compound	symmetry	method	formation energy [eV/atom]
tetragonal Pd2CuSn	I4/mmm, tetragonal	PBEsol	-0.43
tetragonal Li2UPuF8	I-4, tetragonal	r2SCAN+U	-3.76